* orthorhombic Mn2FeGe3 in Cmmm, No. 65: r²SCAN volume of the unit cell (Z = 2) 178.3 Å³, volume per atom 14.86 Å³
* tetragonal RuIr in P4/mmm, No. 123: MACE-MPA-0 (machine-learned potential) volume of the unit cell (Z = 1) 28.40 Å³
* tetragonal MgGa2Se4 in I-4, No. 82: r2SCAN+rVV10 volume of the unit cell 351.3 Å³, number of formula units Z 2
* tetragonal Cs2AgFeCl6 in P4/mmm, No. 123: GGA-PBEsol volume of the unit cell 260.3 Å³, number of atoms in the cell 10
* orthorhombic Y4AsTe3 in Cmmm, No. 65: GGA-PBEsol volume of the unit cell 434.2 Å³, number of formula units Z 2
* hexagonal BaAlGe in P-6m2, No. 187: MACE-MPA-0 (machine-learned potential) volume of the unit cell (Z = 1) 85.47 Å³
* chalcopyrite MgSiAs2: GGA-PBEsol volume of the unit cell 374.2 Å³, number of atoms in the cell 16
* orthorhombic BeCd2HgSe4 in Pmm2, No. 25: PBEsol+U volume of the unit cell (8 atoms) 200.5 Å³, volume per atom 25.06 Å³
* tetragonal MgAg2GeS4 in P-42m, No. 111: GGA-PBEsol volume of the unit cell (8 atoms) 173.7 Å³
* orthorhombic Mg3Br4Cl2 in Imma, No. 74: r2SCAN+rVV10 volume of the unit cell (72 atoms) 1800 Å³
* tetragonal GeSi4 in I41/amd, No. 141: GFN1-xTB (tight binding) volume of the unit cell 448.6 Å³, number of formula units Z 4
* tetragonal Ga3P2As in I-4m2, No. 119: DFT-LDA volume of the unit cell (Z = 2) 244.1 Å³
* orthorhombic CaMgC3 in Pmn21, No. 31: PET-MAD-S 1.6 (machine-learned potential) volume of the unit cell 146.3 Å³, number of formula units Z 2
* LiLu5Se8 in P-1: r2SCAN+rVV10 volume of the unit cell (Z = 1) 352.9 Å³
* CaSi2 in Fddd: GGA-PBEsol volume of the unit cell (24 atoms) 484.9 Å³
* tetragonal LuZr3 in P4/mmm, No. 123: PET-OMat-S (machine-learned potential) volume of the unit cell 98.00 Å³, number of atoms in the cell 4